First-principles data

[PBEsol+DMFT] Ru₂B₃ [No. 194]: electronic heat capacity coefficient γ = 2.490 mJ/(mol K²)
[PBEsol+DMFT] CoAg₃Al₄ [No. 21]: electronic heat capacity coefficient γ = 9.872 mJ/(mol K²)